Calculated properties

With GGA-PBEsol, we obtain for ZnPb3MgTe5 in #8 a volume of the conventional unit cell of 623.4 Å³ and a number of formula units Z of 2. Calculations on AuPtRuV in #47 with SevenNet-l3i5 (machine-learned potential) yield a volume of the conventional unit cell (4 atoms) of 60.18 Å³. With r²SCAN+rVV10, we obtain for YBi6SbS12 in P21/m a volume of the conventional unit cell of 976.8 Å³ and a number of formula units Z of 2. With GGA-PBE, we obtain for SnSi2GeO8 in #2 a volume of the conventional unit cell (12 atoms) of 114.0 Å³.